Simulation summary

Compound, Symmetry, Functional, Remark, Result
GdCuSTe, R-3m, TASK, another spin order may be lower, magnetic moment 7.0 μB per formula unit
BaGeSi, Pmn21, r²SCAN, -, net magnetic moment 0.00 μB per formula unit